{"formula": "trigonal silicon ditelluride (01-11) grown on cubic lead selenide (100), lattice match 2", "xc": "r²SCAN+rVV10", "remark": "this method failed a lab check: work of separation", "separation work [J/m²]": 0.201}
{"formula": "I-42m Cu2CdGeTe4(103) on Cmc21 K2Se3(110)", "xc": "r²SCAN+rVV10", "separation work [J/m²]": 0.354, "shortest interatomic distance across the interface [Å]": 2.45, "interface dipole [eV]": 1.11}
{"formula": "Fm-3m CoO(100) on Pbcn Rh2S3(100)", "xc": "r²SCAN+rVV10", "separation work [J/m²]": 0.99, "shortest interatomic distance across the interface [Å]": 2.37, "interface dipole [eV]": -1.10}
{"formula": "F-43m BN(110) on P-3m1 BaMg2P2(10-11)", "xc": "r²SCAN+rVV10", "separation work [J/m²]": 0.63, "shortest interatomic distance across the interface [Å]": 2.17, "interface dipole [eV]": 0.80}
{"formula": "orthorhombic ScAlN2 (010) [wurtzite (10-10)] grown on indium monoselenide (0001) [P-6m2]", "xc": "r²SCAN+rVV10", "separation work [J/m²]": 0.58, "shortest interatomic distance across the interface [Å]": 3.09, "interface dipole [eV]": -0.61}
{"formula": "Cmcm YSi(001) on P63mc CdS(10-10)", "xc": "r²SCAN+rVV10", "remark": "this method failed a lab check: work of separation", "separation work [J/m²]": 1.09}
{"formula": "cubic lanthanum monotelluride (100) grown on zircon-type hafnium silicate (110)", "xc": "r²SCAN+rVV10", "remark": "this method failed a lab check: work of separation", "separation work [J/m²]": 0.67}
{"formula": "cubic indium phosphide (110) grown on sulvanite-type copper tantalum telluride (110)", "xc": "r²SCAN+rVV10", "separation work [J/m²]": 0.77, "shortest interatomic distance across the interface [Å]": 2.21, "interface dipole [eV]": 0.14}
{"formula": "orthorhombic magnesium silicon nitride (100) grown on tetragonal tin dioxide (100)", "xc": "r²SCAN+rVV10", "separation work [J/m²]": 2.63, "shortest interatomic distance across the interface [Å]": 1.68, "interface dipole [eV]": -1.84}
{"formula": "tetragonal Ba2OTe (001) grown on orthorhombic ScAlN2 (010) [wurtzite (10-10)]", "xc": "r²SCAN+rVV10", "separation work [J/m²]": 1.29, "shortest interatomic distance across the interface [Å]": 2.77, "interface dipole [eV]": -0.19}
{"formula": "Pm-3m PrCd(100) on Fd-3m NdPt2(100), fit 3", "xc": "r²SCAN+rVV10", "separation work [J/m²]": 3.03, "shortest interatomic distance across the interface [Å]": 2.80, "work function difference (film minus the substrate) [eV]": -0.884}
{"formula": "NaCl-type potassium iodide (100) grown on tetragonal Sr4P2O (001)", "xc": "r²SCAN+rVV10", "separation work [J/m²]": 0.609, "shortest interatomic distance across the interface [Å]": 3.31, "interface dipole [eV]": 0.291}
{"formula": "cubic YZn (111) grown on rhombohedral antimony (0001)", "xc": "r²SCAN+rVV10", "separation work [J/m²]": 2.16, "shortest interatomic distance across the interface [Å]": 2.85, "work function difference (film minus the substrate) [eV]": -1.71}
{"formula": "P6/mmm TaB2(10-12) on P63/mmc VP(10-10)", "xc": "r²SCAN+rVV10", "separation work [J/m²]": 2.73, "shortest interatomic distance across the interface [Å]": 2.51, "work function difference (film minus the substrate) [eV]": -0.76}
{"formula": "tetragonal palladium sulfide (110) grown on zircon-type hafnium silicate (101)", "xc": "r²SCAN+rVV10", "separation work [J/m²]": 0.507, "shortest interatomic distance across the interface [Å]": 2.61, "interface dipole [eV]": 0.301}
{"formula": "Pnma BaBr2(100) on R-3c Ba3W2O9(01-12)", "xc": "r²SCAN+rVV10", "separation work [J/m²]": 0.39, "shortest interatomic distance across the interface [Å]": 2.62, "interface dipole [eV]": 0.76}